Within r2SCAN, LaMgAgAl [F-43m] is found to have an energy above the convex hull of 76 meV per atom, a cohesive energy per atom of 3.31 eV/atom, a DOS at EF of 0.40 per eV per atom, a bare linear specific-heat coefficient γb of 3.80 mJ/(mol K²) and a density of 5.30 g/cm3.

Within r2SCAN, Rb3Cu2F6 [I4/mmm] is found to have an energy above the convex hull of 87 meV per atom, a cohesive energy per atom of 3.74 eV/atom, a DOS at EF of 0.18 per eV per atom, a bare linear specific-heat coefficient γb of 4.6 mJ/(mol K²) and a density of 4.49 g/cm3.

Within r2SCAN, tetragonal CrRhIr₆ intermetallic [No. 123] is found to have an energy above the convex hull of 18 meV per atom, a cohesive energy per atom of 6.58 eV/atom, a DOS at EF of 0.80 per eV per atom, a bare linear specific-heat coefficient γb of 15.12 mJ/(mol K²), a density of 19.48 g/cm3 and a ΔHf (incl. SOC) of -0.129 eV/atom.

tetragonal Ti₂CuGa₂ intermetallic [No. 127] was studied in r2SCAN, where its energy above the convex hull equals 66 meV per atom, its cohesive energy per atom equals 4.16 eV/atom, its DOS at EF equals 0.43 per eV per atom, its bare linear specific-heat coefficient γb equals 5.00 mJ/(mol K²) and its density equals 6.50 g/cm3.

amorphous Zr75Al15Ta10 oxide was studied in r²SCAN+rVV10 (remark: a learned potential made the glass), where its vibrational entropy S_vib at 300 K equals 2.18 k_B per atom and its zero-point energy equals 71.7 meV per atom.

triclinic CrPd₆Pt₂ intermetallic [No. 2] was studied in r2SCAN, where its energy above the convex hull equals 21 meV per atom, its cohesive energy per atom equals 4.50 eV/atom, its DOS at EF equals 1.40 per eV per atom, its bare linear specific-heat coefficient γb equals 29.79 mJ/(mol K²), its density equals 13.42 g/cm3 and its ΔHf (incl. SOC) equals -0.117 eV/atom.

melt-quenched amorphous Al₂O₃–SiO₂ (85.2 mol% Al₂O₃, 14.8 mol% SiO₂) was studied in r²SCAN+rVV10 (remark: a learned potential made the glass), where its vibrational entropy S_vib at 300 K equals 1.54 k_B per atom and its zero-point energy equals 92.7 meV per atom.

tetragonal Cr₂LaSiGeC [No. 99] was studied in PBEsol+DMFT, where its electronic specific heat coefficient equals 36.498 mJ/(mol K²).

Within r²SCAN+rVV10, Pd3CrTe8 [C2/m] is found to have an energy above the convex hull of 12 meV per atom, a cohesive energy per atom of 3.44 eV/atom, a DOS at EF of 0.32 per eV per atom, a bare linear specific-heat coefficient γb of 9.0 mJ/(mol K²), a density of 7.71 g/cm3 and a ΔHf (incl. SOC) of -0.344 eV/atom.

cubic ordered Zr₃In₀.₅Al₀.₅ [No. 200] was studied in r2SCAN, where its energy above the convex hull equals 37 meV per atom, its cohesive energy per atom equals 5.28 eV/atom, its DOS at EF equals 1.13 per eV per atom, its bare linear specific-heat coefficient γb equals 10.64 mJ/(mol K²) and its density equals 6.54 g/cm3.

Within r2SCAN, tetragonal Eu₄Na₅Si₄O₁₆F [No. 82] is found to have a constant-volume heat capacity at 50 K of 114 J/(mol K), a constant-volume heat capacity at 100 K of 282 J/(mol K), a constant-volume heat capacity at 200 K of 468 J/(mol K), a constant-volume heat capacity at 298 K of 564 J/(mol K), a constant-volume heat capacity at 600 K of 681 J/(mol K) and a constant-volume heat capacity at 1000 K of 723 J/(mol K).

Within PET-MAD, harmonic, on a structure that the potential relaxed and DFT didn't, Ru3As2 [C2/m] is found to have an upper-to-lower edge frequency ratio of the lowest phonon band gap (machine-learning potential, 1 if no gap) of 1, a zero-point energy from a machine-learned potential of 30.8 meV per atom and a vibrational entropy at 298 K from a machine-learning potential of 169.5 J/(mol K).

Within r2SCAN, orthorhombic V₆RuIr intermetallic [No. 38] is found to have an energy above the convex hull of 40 meV per atom, a cohesive energy per atom of 5.59 eV/atom, a DOS at EF of 0.57 per eV per atom, a bare linear specific-heat coefficient γb of 10.80 mJ/(mol K²), a density of 9.40 g/cm3 and a ΔHf (incl. SOC) of -0.416 eV/atom.

Within PBEsol+DMFT, orthorhombic Gd₂CoIr₅Pt₄ intermetallic [No. 71] is found to have an electronic specific heat coefficient of 37.88 mJ/(mol K²).

Within r2SCAN, tetragonal Rh₁₂IrPt₃ intermetallic [No. 123] is found to have an energy above the convex hull of 3 meV per atom, a cohesive energy per atom of 5.61 eV/atom, a DOS at EF of 1.35 per eV per atom, a bare linear specific-heat coefficient γb of 50.7 mJ/(mol K²), a density of 14.88 g/cm3 and a ΔHf (incl. SOC) of -0.031 eV/atom.

Within PBEsol, monoclinic B₂AsP [No. 8] is found to have an orientation-averaged linear thermal expansion coefficient αL(300 K) of 3.170 10⁻⁶/K, a mean Gruneisen parameter ⟨γ⟩ (300 K) of 0.699, a heat capacity Cp at 300 K of 64.00 J/(mol K) and a standard entropy at 298.15 K of 52.04 J/(mol K).

orthorhombic InAu₂AgMg₂Y₃ [No. 38] was studied in r2SCAN, where its energy above the convex hull equals 0.0 meV per atom, its cohesive energy per atom equals 3.77 eV/atom, its DOS at EF equals 0.63 per eV per atom, its bare linear specific-heat coefficient γb equals 13.41 mJ/(mol K²), its density equals 7.53 g/cm3 and its ΔHf (incl. SOC) equals -0.689 eV/atom.

tetragonal In₂Al₂PBi₃ [No. 115] was studied in PET-OMAD-S (machine-learned potential), where its lowest optical phonon frequency at Γ (imaginary shown as negative) equals 32.42 cm^-1, its orientation-averaged linear thermal expansion coefficient αL(300 K) equals 2.453 10⁻⁶/K, its mean Gruneisen parameter ⟨γ⟩ (300 K) equals 0.258, its heat capacity Cp at 300 K equals 188.00 J/(mol K) and its standard entropy at 298.15 K equals 326.00 J/(mol K).

Within r²SCAN+rVV10, orthorhombic strontium manganese arsenide (Sr₃MnAs₃) [No. 62] is found to have a phonon entropy at 50 K of 36.4 J/(mol K), a phonon entropy at 100 K of 107.8 J/(mol K), a phonon entropy at 200 K of 211.4 J/(mol K), a phonon entropy at 298 K of 277.9 J/(mol K), a phonon entropy at 600 K of 397.6 J/(mol K) and a phonon entropy at 1000 K of 486.5 J/(mol K).

rhombohedral Fe₄CuLa₃Sr₂O₁₅ [No. 166] was studied in r²SCAN+U, where its energy above the convex hull equals 17 meV per atom, its DOS at EF equals 0.09 per eV per atom, its bare linear specific-heat coefficient γb equals 5.0 mJ/(mol K²) and its density equals 6.38 g/cm3.

Within r2SCAN, tetragonal HfZr₂Ni₉ intermetallic [No. 123] is found to have an energy above the convex hull of 44 meV per atom, a cohesive energy per atom of 5.39 eV/atom, a DOS at EF of 0.25 per eV per atom, a bare linear specific-heat coefficient γb of 7.2 mJ/(mol K²), a density of 9.64 g/cm3 and a ΔHf (incl. SOC) of -0.421 eV/atom.

tetragonal Hf₂Co₂In intermetallic [No. 127] was studied in r2SCAN, where its energy above the convex hull equals 37 meV per atom, its cohesive energy per atom equals 5.24 eV/atom, its DOS at EF equals 0.66 per eV per atom, its bare linear specific-heat coefficient γb equals 7.75 mJ/(mol K²), its density equals 11.53 g/cm3 and its ΔHf (incl. SOC) equals -0.334 eV/atom.

Within r2SCAN, orthorhombic strontium copper silicide (SrCuSi₂) [No. 62] is found to have an energy above the convex hull of 59 meV per atom, a cohesive energy per atom of 4.14 eV/atom, a DOS at EF of 0.30 per eV per atom, a bare linear specific-heat coefficient γb of 2.84 mJ/(mol K²) and a density of 4.39 g/cm3.

Within PBEsol+DMFT, Co4RhNi [P-6m2] is found to have an electronic specific heat coefficient of 88.44 mJ/(mol K²).

Within PBEsol+DMFT, cubic Ti₆AgIn intermetallic [No. 200] is found to have an electronic specific heat coefficient of 28.224 mJ/(mol K²).

As measured, AlCr2C (P63/mmc) has a band gap of 0 eV (MAX phase, a metal, no gap) and a Sommerfeld coefficient of 15.12 mJ/(mol K²) (AlCr2C type, specific heat). 211 MAX phase AlCr₂C was studied in PBEsol+DMFT at 600 K with a fixed double counting, paramagnetic, where its DMFT bandgap Eg in the PM phase equals 0.0 eV, its DFT+DMFT mass enhancement factor equals 1.46, its Sommerfeld parameter γ per f.u. in dynamical mean-field theory (DMFT) equals 10.7 mJ/(mol K²), its DMFT local moment μ_loc (instantaneous) equals 1.988 μB and its DMFT persistent local moment equals 0.44 μB.

Within r2SCAN, FeSn2 with Ag on 4 of 8 Fe sites and In on 8 of 16 Sn sites is found to have a ΔV/V on formation from the elements of -8.10 %, a formation enthalpy of 0.0245 eV/atom and an energy relative to competing phases of 0.047 eV/atom.

Within r2SCAN, CoNi2Ir [P2/m] is found to have an energy above the convex hull of 43 meV per atom, a cohesive energy per atom of 5.27 eV/atom, a DOS at EF of 0.95 per eV per atom, a bare linear specific-heat coefficient γb of 9.00 mJ/(mol K²), a density of 13.03 g/cm3 and a ΔHf (incl. SOC) of 0.012 eV/atom.

Within PBEsol+DMFT, rhombohedral Nb₄W₂CoAg intermetallic [No. 166] is found to have an electronic specific heat coefficient of 40.888 mJ/(mol K²).

Within PET-MAD, harmonic, on a structure that the potential relaxed and DFT didn't, trigonal lanthanum silver antimonide (LaAg₃Sb₂) [No. 164] is found to have an upper-to-lower edge frequency ratio of the lowest phonon band gap (machine-learning potential, 1 if no gap) of 1.06, a zero-point energy from a machine-learned potential of 16.0 meV per atom and a vibrational entropy at 298 K from a machine-learning potential of 304.8 J/(mol K).

cubic GdNi₄In intermetallic [No. 216] was studied in PBEsol+DMFT, where its electronic specific heat coefficient equals 13.452 mJ/(mol K²).

Within r2SCAN, orthorhombic La₁₂Pd₅Sn intermetallic [No. 71] is found to have an energy above the convex hull of 32 meV per atom, a cohesive energy per atom of 4.52 eV/atom, a DOS at EF of 0.95 per eV per atom, a bare linear specific-heat coefficient γb of 40.1 mJ/(mol K²), a density of 6.92 g/cm3 and a ΔHf (incl. SOC) of -0.581 eV/atom.